Simulation summary

| compound | space group | case | functional | remark | result |
|---|---|---|---|---|---|
| Au2BiTe | R-3m | - | r2SCAN+rVV10 | - | spectral width of the indefinite-permittivity range 0.00 eV; interband ε2 averaged over 800–2500 nm 57 |
| Lu3TlC | Pm-3m | - | HSE06 + SOC | - | undoped Seebeck coefficient at 300 K in the density-of-states scattering model 30 μV/K; undoped Seebeck coefficient at 600 K in the density-of-states scattering model 7 μV/K; undoped Seebeck coefficient at 900 K in the density-of-states scattering model -7 μV/K |
| FeB-type HfSi | - | - | PBEsol + SOC | - | unscreened plasma frequency 2.4 eV; rms Fermi velocity 0.45 ×10⁶ m/s; total DOS at the Fermi level (both spins) 0.18 per eV per atom; total e–ph coupling constant 0.13; transport electron-phonon coupling constant 0.13; λtr-weighted median phonon energy 17 meV |
| trigonal Rb3Na2NpF9 | P-3m1, trigonal | - | r2SCAN+U | - | hull distance 52 meV per atom; mass per unit volume 4.39 g/cm³ |
| tetragonal Pd2AgAl | P4/mmm, tetragonal | - | r2SCAN | - | computed energy band gap 0.00 eV |
| HfTiSi | P-62m | - | PBEsol | - | K0 153 GPa |
| monoclinic CaIn2SnTe4 | P2/m, monoclinic | T = 300 K | r2SCAN+rVV10 | metallic, and in good metals electrons carry most of the heat; the lattice part leaves out scattering by electrons, so may be too high | intragrain lattice thermal conductivity along a for a grain size of 100 nm 1.2 W/(m K); b-axis lattice thermal conductivity of a single 100 nm grain 1.2 W/(m K); lattice thermal conductivity along the c axis within a single 100 nm grain 1.3 W/(m K) |
| non-crystalline Ge0.3Te0.36Se0.34 | - | - | r2SCAN with HSE06's shift | a learned potential made the glass; this method failed a lab check: Tauc gap, between like materials | computed optical band gap Eg from the Tauc plot 0.834 eV |
| tetragonal MgCo4P2 | P42/mnm, tetragonal | - | r2SCAN | - | EFG Vzz (Mg) -1.32 ×10²¹ V/m²; ηQ(Mg) 0.85; magnitude of CQ(Mg) 6.35 MHz; highest zero-field quadrupole resonance frequency of the Mg nuclei 1.72 MHz; EFG Vzz (Co) 3.03 ×10²¹ V/m²; ηQ(Co) 0.66 |
| film of IrSi3 on Al2O3 | - | - | r2SCAN with HSE06 band edges | a learned potential made the glass; doubtful | hole injection barrier 4.24 eV |
| monoclinic Ca2PtGe2 | C2/m, monoclinic | - | r2SCAN | - | average Bader volume per Ca atom 14.0 Å^3; average Bader volume per Pt atom 27.7 Å^3; average Bader volume per Ge atom 26.3 Å^3 |
| hexagonal LaMgGa | P-62m, hexagonal | - | r2SCAN | - | r2SCAN work of adhesion to Mg(0001) 1.18 J/m^2; r2SCAN wetting ratio with Mg(0001) 0.969 |
| AlInP2 (100) [zincblende (110)] deposited on Ba2CaWO6 (001) | - | - | r2SCAN+rVV10 | - | W_sep 1.31 J/m^2; minimum interfacial distance 1.78 Å; interface dipole (ID) 3.06 eV |
| MgPb2SSe2 | Cmc21 | - | PBEsol | - | electron band mass 0.18 m_0 |
| CaLu2O4 | Pnma | - | r2SCAN | - | ε∞ 3.99; lowest optical phonon frequency at Γ 40 1/cm; maximum zone-center phonon frequency with LO-TO splitting 660 1/cm |
| Co2Rh4GaAl | P4/mmm | - | r2SCAN | - | formation energy -0.48 eV/atom |